Simulation summary

At the r2SCAN+rVV10 level, Ba2Sb2O2Se3 in C2/m, No. 12 shows a formation energy of -1.7 eV/atom.